First-principles data

| Crystal | Symmetry | Case | Theory | Remark | Result |
|---|---|---|---|---|---|
| MgAuAl | Pnma | - | r2SCAN | - | lightness (L*) 83; CIE a* 4; CIE b* 2; metric chroma C*_ab 4 |
| intermetallic LaY2Co9 | No. 166 | - | r2SCAN | - | d(log moment)/d(log volume) 0.89; K 115 GPa |
| Y2MgP | R-3m | - | r²SCAN+rVV10 | - | nearest-neighbour Y–P distance 2.74 Å; nearest-neighbour Y–Mg distance 3.43 Å |
| Te4As3PSe2 | No. 8 | - | PET-OMAD-S+D3(BJ) (machine-learned potential) | - | isotropic shear modulus μ (Hill approximation) 25.44 GPa; aggregate Young's modulus Y (VRH) 66.18 GPa; highest Γ-point phonon frequency of the simulation cell 267.5 cm^-1; Poisson's ratio ν_H in the Hill approximation 0.301 |
| D03 triiron silicide | - | - | Meep, on r²SCAN | - | ER of the wire-grid polarizer (WGP) at 365 nm 26.2 dB; TM transmittance of the wire-grid polarizer at 365 nm 66 % |
| intermetallic Mg8IrBi2 | No. 12 | - | r2SCAN | - | ρλ product along the least favorable axis 29.6 ×10⁻¹⁶ Ω m² |
| silver magnesium titanium sulfide Ag2MgTiS4 | No. 82 | - | r2SCAN | - | ΔE_hull 27 meV atom⁻¹; cohesive energy E_c 3.99 eV/atom; ρ_calc 3.80 g cm⁻³ |
| KNa2UBr6 | R3 | - | r²SCAN+U | - | V_zz at the K nucleus 0.60 ×10²¹ V/m²; asymmetry parameter η of the K EFG tensor 0.00; K NQCC (absolute value) 0.879 MHz; highest K NQR frequency 0.440 MHz |
| Cmcm SrSn(111) on I4/mmm Bi2O2Se(101) | - | - | r²SCAN+rVV10 | - | minimum interfacial distance 2.37 Å; interface dipole potential 0.187 eV |
| C14H8CdN4O4 | No. 14 | - | r²SCAN+rVV10 | - | volume per atom 10.1 A^3/atom |
| CdGa4Sb4Se | No. 160 | V_Sb defect, site 3a at 0 0 0.95, in the growth that favours it most | r²SCAN+rVV10 with HSE06 band edges | further charges may be stable | defect formation energy at mid-gap 2.00 eV |
| intermetallic Ca3AgGa3Sn2 | No. 189 | - | r2SCAN | - | ħω_p (intraband, unscreened) 3.42 eV; minimum unscreened plasma energy over polarizations 3.24 eV; lowest plasmon excitation energy 13.15 eV; −Re(ε)/Im(ε) at a wavelength of 633 nm 0.29; percentage of solar radiation absorbed by an opaque slab 39 %; VLT (10 nm film) 18 % |
| Hf2ON2 | No. 139 | - | r2SCAN | - | first-order pressure coefficient of the electronic gap 4.9 meV/GPa; calculated bandgap volume deformation potential α_V -0.82 eV; calculated volume deformation potential of the minimum direct band gap -0.94 eV; K 167 GPa |
| barium gallate | No. 40 | - | r2SCAN | - | shear modulus of elasticity 35.7 GPa; Young's modulus (Y) 93.6 GPa; Poisson ratio 0.31; ρ_calc 5.12 g cm⁻³; K 80.9 GPa; universal anisotropy index (5G_V/G_R + K_V/K_R − 6) 0.23 |
| strontium copper zirconium sulfide Sr2Cu2ZrS5 | No. 12 | at 300 K | r2SCAN | - | wavenumber below which modes carry 50% of the heat in a polycrystal with 100 nm grains 69 cm^-1; wavenumber below which modes carry 90% of the heat in a polycrystal with 100 nm grains 151 cm^-1 |
| intermetallic Pt4Cu2Ga | No. 1 | - | r2SCAN | - | ω_p 3.29 eV; rms Fermi velocity ⟨v_F²⟩^(1/2) 3.85 ×10⁵ m/s; ρλ 19.9 ×10⁻¹⁶ Ω m²; lowest plasma frequency ω_p 2.59 eV; Drude plasma energy (maximum over directions) 3.89 eV; best-axis ρλ 16.1 ×10⁻¹⁶ Ω m² |
| Fe2CoNiN | P4/mmm | - | r2SCAN | - | average net Bader charge per Fe atom 0.64 e; average net Bader charge per Co atom -0.03 e; average net Bader charge per Ni atom 0.19 e; average net Bader charge per N atom -1.44 e |
| neodymium copper antimonide Nd3Cu3Sb4 | No. 220 | - | r2SCAN | - | m_e* 0.25 m0 |
| intermetallic V2W2Mo3 | No. 12 | - | r2SCAN | - | elastic stiffness constant C46 -5.5 GPa |
| intermetallic Ti4CrIr3 | No. 123 | - | r2SCAN | - | density of states at the Fermi energy 0.79 per eV per atom |
| intermetallic FeNi5 | No. 12 | - | r2SCAN | - | number of electrons in occupied 3d states per Fe atom 6.6; occupied Fe 3d band center relative to the Fermi level -3.53 eV; number of electrons in occupied 3d states per Ni atom 8.8; occupied Ni 3d band center relative to the Fermi level -2.33 eV |
| Co5PtS8 | F-43m | - | r²SCAN with spin–orbit coupling | - | μ₀M_spin 0.06 T |
| monoclinic hafnium oxide | No. 14 | H_i-Nb_Hf complex | r2SCAN | - | double donor level (2+/1+) above E_v 2.93 eV; donor level (1+/0) above E_v 2.59 eV; acceptor level (0/1-) above E_v 3.60 eV; double acceptor level (1-/2-) above E_v 4.27 eV |
| In0.8125Ga0.1875As0.1875P0.8125/In0.875Al0.125As0.8125P0.1875, coherently strained to (001)-oriented InP | - | - | HSE06 with spin–orbit coupling | - | electron barrier from In0.8125Ga0.1875As0.1875P0.8125 into In0.875Al0.125As0.8125P0.1875 -0.147 eV; hole barrier from In0.8125Ga0.1875As0.1875P0.8125 into In0.875Al0.125As0.8125P0.1875 -0.269 eV; calculated band gap of In0.8125Ga0.1875As0.1875P0.8125 1.19 eV; calculated band gap of In0.875Al0.125As0.8125P0.1875 0.778 eV |
| TiRhCu2 | I4/mmm | - | HSE06 | - | density of states N(E) averaged over approximately E_F ± 0.2 eV 0.307 states/eV per atom; average electron speed at the Fermi level 5.064 10⁵ m/s |
| intermetallic Mg2Ni2Ga | No. 15 | - | r2SCAN | - | absorption cross section per unit volume of a small sphere in water from 400 to 700 nm 17 μm²/μm³; absorption cross section per unit volume of a small sphere in water from 700 to 1350 nm 4.6 μm²/μm³ |
| HgSb2 | I4122 | - | r2SCAN | - | volume per atom 32.6 A^3/atom |
| InTe | Fm-3m | - | r²SCAN+rVV10 | - | lightness (L*) 73; CIE a* -10; CIE b* -14; metric chroma C*_ab 17 |
| LiTlHPO3 | No. 5 | V_P defect, in equilibrium with the phases into which the crystal would decompose | r²SCAN+rVV10 with HSE06 band edges | - | E_form at the VBM (q = +1) 6.83 eV; E_form at the VBM (q = 0) 7.70 eV; E_form at the VBM (q = -1) 9.77 eV; E_form at the VBM (q = -2) 12.38 eV; E_form at the VBM (q = -3) 15.79 eV |
| rubidium copper zinc telluride RbCuZnTe2 | No. 119 | - | r²SCAN+rVV10 | - | volume per atom 27.6 A^3/atom |
| HfZr3Se6 | C2/m | - | r²SCAN+rVV10 | - | ρ_calc 6.76 g cm⁻³; energy above the lowest-energy combination of other phases 25 meV atom⁻¹; cohesive energy E_c 5.64 eV/atom; density of states at the Fermi level 0.47 per eV per atom |
| C18H12CuS12 | No. 2 | +1.5% biaxial strain in the (010) plane, other dimensions held | rVV10 | - | calculated band gap 0.00 eV |